P3121 Se(10-10) on Cmc21 Si2N2O(010) was studied in r²SCAN+rVV10, where its work of separation equals 0.67 J/m², its shortest distance across equals 2.53 Å and its interface dipole equals -1.25 eV.
Within r²SCAN+rVV10, the NdCd(110)/V3Si(110) interface is found to have a work of separation of 2.75 J/m², a shortest distance across of 2.66 Å and a contact potential of -0.386 eV.
Within r²SCAN+rVV10, Na(110) on top of N-terminated ε-TaN-type TaN(11−21) is found to have a work of separation of 1.36 J/m², a work of adhesion (at most twice the metal's surface energy) of 0.53 J/m², a contact angle of 0 degrees and a spacing of 1.13 Å.
the PtTe2(0001)/GeS2(001) interface was studied in r²SCAN+rVV10 (remark: this method failed a lab check: work of separation), where its work of separation equals 0.238 J/m².
the Te(10-10)/YCrO3(100) interface was studied in r²SCAN+rVV10, where its work of separation equals 0.51 J/m², its shortest distance across equals 2.52 Å and its interface dipole equals 0.03 eV.
Within r²SCAN+rVV10, Fm-3m Ag(100) on Pm-3m KHgF3(100) (remark: this method failed a lab check: work of separation) is found to have a work of separation of 1.58 J/m².
Within r²SCAN+rVV10, Cmc21 Zn2PN3(100) on R-3m KDyS2(10-14) is found to have a work of separation of 0.919 J/m², a shortest distance across of 2.35 Å and an interface dipole of 0.707 eV.
Ag(111) on top of Nb2O5(110) was studied in r²SCAN+rVV10 (remark: this method failed a lab check: a work of adhesion's change between two substrates), where its work of separation equals 0.73 J/m², its work of adhesion (at most twice the metal's surface energy) equals 0.73 J/m² and its contact angle equals 114 degrees.